DFT results

According to r2SCAN+U, FeCo₂NaF₈ [Cmmm] has a T_N of 110 K, a mean-field ordering temperature of 185 K, a Weiss temperature of -189 K, a spin-wave bandwidth of 27 meV, a speed of the fastest magnons of 8.9 km/s and a lowest magnon velocity of 2.8 km/s.

According to r2SCAN+rVV10, ReK₂I₂Cl₄ [I4/mmm] has a T_N of 45 K, a mean-field ordering temperature of 64 K, a Weiss temperature of -100 K, a spin-wave bandwidth of 14 meV, a speed of the fastest magnons of 11 km/s and a lowest magnon velocity of 5.8 km/s.

According to r2SCAN+rVV10, TlAg2OsCl8 [P-1] has a T_N of 99 K, a mean-field ordering temperature of 137 K, a Weiss temperature of -102 K, a spin-wave bandwidth of 27 meV, a speed of the fastest magnons of 15 km/s and a lowest magnon velocity of 11 km/s.

According to DFT (r2SCAN), Ti2FePd [P4/mmm] has a T_N of 786 K, a mean-field ordering temperature of 1070 K, a Weiss temperature of 937 K and a spin-wave bandwidth of 392 meV.